Q: What does r2SCAN+rVV10 give for Pb<sub>2</sub>O<sub>3</sub> in No. 148?
A: The cell volume V (hexagonal axes) is 507.0 Å³ and the number of atoms in the cell is 30.

Task: estimate the r²SCAN result for Ru<sub>8</sub>Al<sub>3</sub>Ge<sub>4</sub>Si<sub>3</sub> in No. 166.
Answer: cell volume (hexagonal axes, 54 atoms) 763.0 Å³ and volume per atom 14.13 Å³

Q: What does r²SCAN give for Cd<sub>3</sub>HgSe<sub>2</sub>STe in No. 8?
A: The cell volume is 473.0 Å³ and the number of atoms in the cell is 16.

Q: What does MACE-MPA-0 (machine-learned potential) give for 211 MAX phase Nb<sub>2</sub>AlC?
A: The unit cell volume (8 atoms) is 118.3 Å³.

Q: What does GGA-PBE give for CeNi<sub>5</sub> in No. 191?
A: The volume of the unit cell (6 atoms) is 82.74 Å³.

Q: What does r2SCAN+U give for Cs<sub>3</sub>CuO<sub>3</sub> in No. 14?
A: The unit-cell volume (Z = 4) is 640.1 Å³.

Q: What does GFN1-xTB (tight binding) give for ZrGeSi4N8 in I-4?
A: The unit cell volume (Z = 2) is 314.0 Å³.

Task: estimate the r²SCAN result for FeCoSi in No. 194.
Answer: volume of the conventional unit cell 66.55 Å³ and number of formula units Z 2

Q: What does r2SCAN+SOC give for LaAg<sub>3</sub>Ga in No. 107?
A: The volume of the conventional unit cell (Z = 2) is 217.2 Å³ and the volume per atom is 21.72 Å³.

Task: estimate the r²SCAN result for La3HfPt4PbBi3 in P-43m.
Answer: cell volume V 318.4 Å³ and number of atoms in the cell 12

Q: What does LDA give for Mg<sub>2</sub>Cd<sub>2</sub>HgSe<sub>5</sub> in No. 44?
A: The volume of the conventional unit cell (20 atoms) is 539.9 Å³.

Q: What does r2SCAN+D3(BJ)+SOC give for Ti3VC2Sn2 in P3m1?
A: The volume of the unit cell (Z = 1) is 114.1 Å³.

Task: estimate the BEEF-vdW result for Ni<sub>3</sub>PtAl<sub>8</sub> in No. 221.
Answer: unit cell volume 191.5 Å³, number of atoms in the cell 12 and volume per atom 15.96 Å³

Q: What does PET-OMAD-S (machine-learned potential) give for Zr3GeAs in Cmcm?
A: The unit-cell volume is 412.3 Å³, the number of formula units Z is 4 and the volume per atom is 20.62 Å³.

Q: What does GGA-PBEsol give for ZnAuAg<sub>3</sub> in No. 8?
A: The unit cell volume (10 atoms) is 161.8 Å³.

Q: What does GGA-PBE give for hcp Cd in No. 194?
A: The cell volume V (2 atoms) is 45.95 Å³ and the volume per atom is 22.98 Å³.